- BeGa₂S₄ (I4̄), carriers: holes: HSE06 with spin-orbit coupling where it matters, averaged at 300 K, over all directions mean hole mass in HSE06 0.87 mₑ
- In₃TaSe₄ (I4̄3m): HSE06 with spin-orbit coupling where it matters, averaged at 300 K, over all directions mean hole mass in HSE06 1.73 mₑ
- AlAs: HSE06 with spin-orbit coupling where it matters, averaged at 300 K, over all directions mean hole mass in HSE06 0.56 mₑ